{"compound": "hexagonal SrAg5 (0001) on a rhombohedral La4Ti3O12 (0001) substrate", "method": "r2SCAN+rVV10", "remark": "this method failed a lab check: work of separation", "interfacial work of separation [J m-2]": 1.35}
{"compound": "hexagonal NbN (10-10) on a rhombohedral TlBiTe2 (10-14) substrate", "method": "r2SCAN+rVV10", "remark": "this method failed a lab check: work of separation", "interfacial work of separation [J m-2]": 0.54}
{"compound": "cubic NaCl (100) on a zinc-blende ZnTe (100) substrate", "method": "r2SCAN+rVV10", "interfacial work of separation [J m-2]": 0.238, "minimum distance across the interface d_min [Å]": 2.59, "interface dipole (ID) [eV]": -1.35}
{"compound": "I-42d CuAlS2(110) on R-3m KDyS2(10-11)", "method": "r2SCAN+rVV10", "interfacial work of separation [J m-2]": 0.55, "minimum distance across the interface d_min [Å]": 2.27, "interface dipole (ID) [eV]": 1.96}